Calculated properties

[r2SCAN] Y3MgZn2 (P4/mmm): interband ε2 at 0.5 eV = 52, interband ε2 at 0.75 eV = 29, interband ε2 at 1 eV = 25, interband ε2 at 1.25 eV = 24, interband ε2 at 1.5 eV = 24, interband ε2 at 2 eV = 18
[r2SCAN] orthorhombic Y3Zn8Ga3 (Immm): interband ε2 at 0.5 eV = 92, interband ε2 at 0.75 eV = 55, interband ε2 at 1 eV = 45, interband ε2 at 1.25 eV = 32, interband ε2 at 1.5 eV = 31, interband ε2 at 2 eV = 20
[r2SCAN] cubic TiRhZnAl (F-43m): interband ε2 at 0.5 eV = 0.02, interband ε2 at 0.75 eV = 0.01, interband ε2 at 1 eV = 1.9, interband ε2 at 1.25 eV = 32, interband ε2 at 1.5 eV = 59, interband ε2 at 2 eV = 28
[r2SCAN] tetragonal Rh3ZnIn2 (P4/mmm): interband ε2 at 0.5 eV = 26, interband ε2 at 0.75 eV = 21, interband ε2 at 1 eV = 23, interband ε2 at 1.25 eV = 22, interband ε2 at 1.5 eV = 22, interband ε2 at 2 eV = 19
[r2SCAN] Hf2PtP (P21/m): interband ε2 at 0.5 eV = 33, interband ε2 at 0.75 eV = 39, interband ε2 at 1 eV = 31, interband ε2 at 1.25 eV = 29, interband ε2 at 1.5 eV = 21, interband ε2 at 2 eV = 14
[r2SCAN] orthorhombic MnRh4Ir (Cmmm): interband ε2 at 0.5 eV = 181, interband ε2 at 0.75 eV = 113, interband ε2 at 1 eV = 83, interband ε2 at 1.25 eV = 65, interband ε2 at 1.5 eV = 54, interband ε2 at 2 eV = 37
[r2SCAN] La8AuSn2 (C2/m): interband ε2 at 3 eV = 12, interband ε2 at 5 eV = 5.5
[r2SCAN] Ta2BAs (P63/mmc): interband ε2 at 3 eV = 14, interband ε2 at 5 eV = 15
[r2SCAN] tetragonal Sr4Ag2N (I4/mmm): interband ε2 at 0.5 eV = 17, interband ε2 at 0.75 eV = 13, interband ε2 at 1 eV = 25, interband ε2 at 1.25 eV = 23, interband ε2 at 1.5 eV = 6.6, interband ε2 at 2 eV = 6.8
[r2SCAN] hexagonal TmAuGe (P6_3mc): interband ε2 at 0.5 eV = 13, interband ε2 at 0.75 eV = 16, interband ε2 at 1 eV = 12, interband ε2 at 1.25 eV = 12, interband ε2 at 1.5 eV = 15, interband ε2 at 2 eV = 26
[r2SCAN] orthorhombic MgCoIn (Pmmm): interband ε2 at 3 eV = 11, interband ε2 at 5 eV = 5.6
[r2SCAN] monoclinic AgAuSe (C2/m): interband ε2 at 3 eV = 11, interband ε2 at 5 eV = 8.8
[r2SCAN] Ca3Pt2Sb3 (Cmcm): interband ε2 at 0.5 eV = 17, interband ε2 at 0.75 eV = 14, interband ε2 at 1 eV = 14, interband ε2 at 1.25 eV = 13, interband ε2 at 1.5 eV = 13, interband ε2 at 2 eV = 15
[r2SCAN] Y4CuZn3 (P4/mmm): interband ε2 at 0.5 eV = 38, interband ε2 at 0.75 eV = 23, interband ε2 at 1 eV = 19, interband ε2 at 1.25 eV = 17, interband ε2 at 1.5 eV = 16, interband ε2 at 2 eV = 15
[r2SCAN] Zr8In2C3N3 (P-3m1): interband ε2 at 0.5 eV = 47, interband ε2 at 0.75 eV = 46, interband ε2 at 1 eV = 36, interband ε2 at 1.25 eV = 24, interband ε2 at 1.5 eV = 26, interband ε2 at 2 eV = 21
[r2SCAN] monoclinic Sr2AuGaN (P2_1/m): interband ε2 at 3 eV = 6.4, interband ε2 at 5 eV = 5.5
[r2SCAN] orthorhombic Ni2Pt2Cu (Immm): interband ε2 at 3 eV = 12, interband ε2 at 5 eV = 4.9
[r2SCAN] BaSrAgZn (F-43m): interband ε2 at 3 eV = 6.7, interband ε2 at 5 eV = 3.5
[r2SCAN] BaRh5As2 (Immm): interband ε2 at 3 eV = 13, interband ε2 at 5 eV = 5.3
[r2SCAN] CaPd4Si2 (P42/mnm): interband ε2 at 3 eV = 8.3, interband ε2 at 5 eV = 5.2
[r2SCAN] orthorhombic Sr4Ca3Sn3N2 (Cmmm): interband ε2 at 3 eV = 13, interband ε2 at 5 eV = 5.0
[r2SCAN] ZrAsSe (Immm): interband ε2 at 0.5 eV = 30, interband ε2 at 0.75 eV = 14, interband ε2 at 1 eV = 9.7, interband ε2 at 1.25 eV = 9.6, interband ε2 at 1.5 eV = 13, interband ε2 at 2 eV = 14
[r²SCAN+rVV10] tetragonal CuMg2GeSe4 (I-42m): interband ε2 at 0.5 eV = 0.00, interband ε2 at 0.75 eV = 0.00, interband ε2 at 1 eV = 0.99, interband ε2 at 1.25 eV = 4.9, interband ε2 at 1.5 eV = 5.2, interband ε2 at 2 eV = 2.2
[r2SCAN] orthorhombic ZrZn4 (Imma): interband ε2 at 0.5 eV = 56, interband ε2 at 0.75 eV = 36, interband ε2 at 1 eV = 33, interband ε2 at 1.25 eV = 27, interband ε2 at 1.5 eV = 28, interband ε2 at 2 eV = 20